- amorphous Hf$_{0.62}$Zr$_{0.21}$Al$_{0.17}$O$_{1.915}$: r2SCAN (remark: a learned potential made the glass) static dielectric constant 20.050
- amorphous Hf$_{0.79}$Zr$_{0.15}$Ba$_{0.06}$O$_{1.94}$: r2SCAN (remark: a learned potential made the glass) static dielectric constant 19.280
- amorphous Hf$_{0.58}$Nb$_{0.2}$Y$_{0.12}$La$_{0.1}$O$_{1.99}$: r2SCAN (remark: a learned potential made the glass) static dielectric constant 21.217
- amorphous Si$_{0.75}$Ba$_{0.25}$O$_{1.75}$: r2SCAN (remark: a learned potential made the glass) static dielectric constant 7.074
- amorphous In$_{0.92}$Mg$_{0.08}$O$_{1.46}$: r2SCAN (remark: a learned potential made the glass) static dielectric constant 15.624
- amorphous Hf$_{0.65}$Ta$_{0.23}$La$_{0.12}$O$_{2.055}$: r2SCAN (remark: a learned potential made the glass) static dielectric constant 19.175
- amorphous silicon boron aluminum oxynitride (B/(Si+B+Al) = 0.2, Al/(Si+B+Al) = 0.09, N/(N+O) = 0.2): r2SCAN (remark: a learned potential made the glass) static dielectric constant 4.681
- amorphous silicon boron zirconium oxynitride (B/(Si+B+Zr) = 0.27, Zr/(Si+B+Zr) = 0.05, N/(N+O) = 0.59): r2SCAN (remark: a learned potential made the glass) static dielectric constant 7.03
- amorphous B$_{0.48}$Al$_{0.29}$P$_{0.14}$Si$_{0.09}$O$_{1.685}$: r2SCAN (remark: a learned potential made the glass) static dielectric constant 4.267
- amorphous Hf$_{0.54}$Si$_{0.24}$Ta$_{0.22}$O$_{2.11}$: r2SCAN (remark: a learned potential made the glass) static dielectric constant 13.143
- amorphous Zr$_{0.65}$Hf$_{0.14}$Mg$_{0.13}$Ta$_{0.08}$O$_{1.91}$: r2SCAN (remark: a learned potential made the glass) static dielectric constant 22.634
- amorphous In$_{0.59}$Si$_{0.27}$Ga$_{0.14}$O$_{1.635}$: r2SCAN (remark: a learned potential made the glass) static dielectric constant 13.026
- amorphous Si-H-C-N (29 at.% H, 24 at.% C and 12 at.% N, balance Si, mass density 2.510 g cm⁻³): r2SCAN (remark: a learned potential made the glass) static dielectric constant 7.926